Within PBEsol, orthorhombic Ta5In3 intermetallic in Cmmm is found to have an elastic Debye temperature θ_D of 277.1 K.

orthorhombic Al2 As4 B1 Ga1 in Amm2 was studied in GFN1-xTB (tight binding), where its elastic Debye temperature θ_D equals 330.6 K.